First-principles data

r2SCAN run on triclinic Cu16Se3S5 (space group P1, no. 1) finished: volume = 15.7 Å³/atom